DFT results

## GeNbTe6 (space group C2/m)
r²SCAN+rVV10 results
sliding barrier ΔE_slide: 5.80 meV/Å²
energy barrier for interlayer sliding at the more resistant gap if two exist: 5.80 meV/Å²